Computed values

ordered Mg0.5Hg0.5Se in #31
functional: r2SCAN + spin-orbit coupling
remark: The undoped crystal's own electrons and holes change the coefficient by 10 μV/K or more up to 10¹⁸ per cm³ at 900 K, and the second set's often at heavier doping and lower temperature too. Those values hang on the gap, and on giving electrons and holes the same relaxation time. r2SCAN usually makes a gap too narrow. HSE06 gives these bands a gap of 1.28 eV
intrinsic Seebeck coefficient at 600 K: -485 uV/K
intrinsic Seebeck coefficient at 900 K: -350 uV/K

amorphous aluminum hafnium silicon zirconium oxynitride (Al0.48Hf0.42Si0.05Zr0.05O1.012N0.499)
functional: r2SCAN+rVV10
remark: a learned potential made the glass; this method failed its lab check; its conductivities tend to be low
harmonic Allen-Feldman heat conductivity at 300 K: 0.811 W m⁻¹ K⁻¹
thermal diffusivity α at 300 K: 0.340 mm²/s

MgTi2O10P2 in #14, antisite Mg on the Ti sublattice, in the growth environment that most promotes this defect
functional: r2SCAN with HSE06 band edges
formation energy at the VBM for charge state +1: 2.69 eV
formation energy at the VBM for charge state -1: 4.75 eV
formation energy at the VBM for charge state -2: 6.93 eV

YBi3V4O16 in C222
functional: r2SCAN shifted to the HSE06 gap
direct absorption onset at α = 1 μm⁻¹: 3.96 eV
computed onset–gap separation (E_onset − E_gap): 0.01 eV
direct absorption onset at α = 10 μm⁻¹: 3.99 eV
absorption coefficient at 589 nm from direct transitions: 0.00 per μm
limiting efficiency of a 0.5-micrometre-thick solar cell based on the direct absorption spectrum: 0.0 %